Compound; Space group; System; Functional; Migration barrier [eV]
ordered Ga0.75Al0.25P; I-42m, no. 121; aluminum interstitial migration, ion charge: 3, path: the easiest; HSE06 on a learned potential's paths; 1.25